Computed values

Sr2Cu4AuGe3 [P-4m2] by DFT-r2SCAN => energy above the hull (EAH) 74 meV/atom, crystal binding energy relative to isolated atoms 3.78 eV per atom, total DOS at the Fermi energy 0.37 per eV per atom, bare Sommerfeld coefficient 8.8 mJ/(mol K²), density 7.48 g/cm³, formation energy E_f calculated with spin–orbit coupling (SOC) -0.360 eV per atom
Nb3 Ta4 W1 [Pmna, #53] by DFT-r2SCAN => energy above the hull (EAH) 25 meV/atom, crystal binding energy relative to isolated atoms 7.40 eV per atom, total DOS at the Fermi energy 1.14 per eV per atom, bare Sommerfeld coefficient 21.44 mJ/(mol K²), density 13.92 g/cm³, formation energy E_f calculated with spin–orbit coupling (SOC) -0.008 eV per atom
Al9 Eu1 Ni1 [P6₃/mmc, #194] by DFT-r2SCAN => energy above the hull (EAH) 6 meV/atom, crystal binding energy relative to isolated atoms 3.85 eV per atom, total DOS at the Fermi energy 0.33 per eV per atom, bare Sommerfeld coefficient 8.5 mJ/(mol K²), density 3.88 g/cm³
CsCoAmSe3 [Cmcm] by r²SCAN+rVV10 => energy above the hull (EAH) 0.0 meV/atom, crystal binding energy relative to isolated atoms 4.05 eV per atom, total DOS at the Fermi energy 0.41 per eV per atom, bare Sommerfeld coefficient 5.88 mJ/(mol K²), density 6.24 g/cm³, formation energy E_f calculated with spin–orbit coupling (SOC) -1.317 eV per atom
Eu2Ni12P7 [P-6] by DFT-r2SCAN => energy above the hull (EAH) 47 meV/atom, crystal binding energy relative to isolated atoms 4.72 eV per atom, total DOS at the Fermi energy 0.74 per eV per atom, bare Sommerfeld coefficient 36.5 mJ/(mol K²), density 7.77 g/cm³
Co2 Ga2 V3 [R3̄m, #166] by DFT-r2SCAN => energy above the hull (EAH) 96 meV/atom, crystal binding energy relative to isolated atoms 4.37 eV per atom, total DOS at the Fermi energy 0.60 per eV per atom, bare Sommerfeld coefficient 9.87 mJ/(mol K²), density 7.72 g/cm³
K5 O6 Po1 [C2/m, #12] by DFT-r2SCAN => energy above the hull (EAH) 58 meV/atom, crystal binding energy relative to isolated atoms 3.28 eV per atom, total DOS at the Fermi energy 0.74 per eV per atom, bare Sommerfeld coefficient 20.9 mJ/(mol K²), density 3.82 g/cm³, formation energy E_f calculated with spin–orbit coupling (SOC) -1.262 eV per atom
In8 Mg2 Pd1 [P4/mmm, #123] by DFT-r2SCAN => energy above the hull (EAH) 41 meV/atom, crystal binding energy relative to isolated atoms 2.59 eV per atom, total DOS at the Fermi energy 0.38 per eV per atom, bare Sommerfeld coefficient 9.8 mJ/(mol K²), density 6.90 g/cm³